DFT results

Formula  Space group  Theory  Remark  Formation energy [eV/atom]
tetragonal PbSr4Se5  I4/m  mBEEF  -  -1.9
orthorhombic Zn3Au2  Fdd2  mBEEF  doubtful: it includes the strain energy of another functional's geometry  -0.2
hexagonal lutetium manganite  P6_3cm  PBE+U  -  -2.9
rhombohedral WMgC2  R-3m  r2SCAN  -  0.2
trigonal Pb4CGe3  P3m1  PBEsol  -  0.6
orthorhombic Na7O6P  Pna2_1  r2SCAN  -  -1.9
trigonal ordered Sn0.25Si0.75Pb2  P3m1  HSE06  doubtful: it includes the strain energy of another functional's geometry  0.4
La3Cu4Si4  Immm  r2SCAN  -  -0.7
Ba3WP4  Pbca  r²SCAN+rVV10  -  -1.0
Zr6Sn2Si  P-62m  r2SCAN  -  -0.7
tetragonal Al4PN2Sb  P-4m2  r²SCAN+SOC  -  -0.6
tetragonal Ca3PBrCl2  P4/mmm  PBEsol  -  -2.0